First-principles data

| Compound | Symmetry | Method | Result |
|---|---|---|---|
| monoclinic BaPO3F | P21/c | r2SCAN shifted to the HSE06 gap | long-wavelength refractive index 1.62; electronic part of the relative permittivity (ε_el) 2.61; refractive index at a wavelength of 589 nm 1.63; long-wavelength birefringence 0.012; birefringence at 589 nm 0.012; Abbe number 78 |
| monoclinic CuK3P2S7 | P21/c | r2SCAN+rVV10 shifted to the HSE06 gap | long-wavelength refractive index 2.09; electronic part of the relative permittivity (ε_el) 4.37; refractive index at a wavelength of 589 nm 2.17; long-wavelength birefringence 0.096; birefringence at 589 nm 0.125; Abbe number 18 |
| tetragonal KSrAsO4·8H2O | I41md | r2SCAN shifted to the HSE06 gap | long-wavelength refractive index 1.51; electronic part of the relative permittivity (ε_el) 2.28; refractive index at a wavelength of 589 nm 1.52; long-wavelength birefringence 0.009; birefringence at 589 nm 0.010; Abbe number 69 |
| tetragonal ZnCuTl2F6 | I4/mmm | r2SCAN shifted to the HSE06 gap | long-wavelength refractive index 1.79; electronic part of the relative permittivity (ε_el) 3.19; refractive index at a wavelength of 589 nm 1.82; long-wavelength birefringence 0.063; birefringence at 589 nm 0.075; Abbe number 33 |
| monoclinic CrY2Na3O6 | C2/m | r2SCAN+U shifted to the HSE06 gap | long-wavelength refractive index 1.83; electronic part of the relative permittivity (ε_el) 3.34; refractive index at a wavelength of 589 nm 1.86; long-wavelength birefringence 0.098; birefringence at 589 nm 0.106; Abbe number 40 |
| ThCr2Si2-type Cu2BaS2 | - | r2SCAN shifted to the HSE06 gap | long-wavelength refractive index 2.75; electronic part of the relative permittivity (ε_el) 7.56; refractive index at a wavelength of 589 nm 2.87; long-wavelength birefringence 0.024; birefringence at 589 nm 0.365; direct-transition absorption onset at α = 1 × 10⁴ cm⁻¹ 1.45 eV |
| rhombohedral BiY3Pb4O14 | R-3m | r2SCAN shifted to the HSE06 gap | long-wavelength refractive index 2.23; electronic part of the relative permittivity (ε_el) 4.95; refractive index at a wavelength of 589 nm 2.33; long-wavelength birefringence 0.009; birefringence at 589 nm 0.006; direct-transition absorption onset at α = 1 × 10⁴ cm⁻¹ 3.38 eV |
| monoclinic C2H12CuN8O8 | C2/c | r2SCAN+rVV10 shifted to the HSE06 gap | long-wavelength refractive index 1.79; electronic part of the relative permittivity (ε_el) 3.20; refractive index at a wavelength of 589 nm 1.86; long-wavelength birefringence 0.148; birefringence at 589 nm 0.164; Abbe number 13 |
| hexagonal SrBi2O7B2 | P63/m | r2SCAN shifted to the HSE06 gap + SOC | long-wavelength refractive index 2.17; electronic part of the relative permittivity (ε_el) 4.70; refractive index at a wavelength of 589 nm 2.27; long-wavelength birefringence 0.083; birefringence at 589 nm 0.105; Abbe number 14 |
| monoclinic K6I5Br | C2/m | r2SCAN shifted to the HSE06 gap + SOC | long-wavelength refractive index 1.71; electronic part of the relative permittivity (ε_el) 2.92; refractive index at a wavelength of 589 nm 1.75; long-wavelength birefringence 0.000; birefringence at 589 nm 0.000; Abbe number 28 |
| rhombohedral Bi2SrK7B15O30 | R32 | r2SCAN shifted to the HSE06 gap + SOC | long-wavelength refractive index 1.60; electronic part of the relative permittivity (ε_el) 2.57; refractive index at a wavelength of 589 nm 1.63; long-wavelength birefringence 0.004; birefringence at 589 nm 0.004; Abbe number 38 |
| tetragonal Cu2BaF8 | I-4 | r2SCAN shifted to the HSE06 gap | long-wavelength refractive index 1.64; electronic part of the relative permittivity (ε_el) 2.70; refractive index at a wavelength of 589 nm 1.68; long-wavelength birefringence 0.192; birefringence at 589 nm 0.217; Abbe number 23 |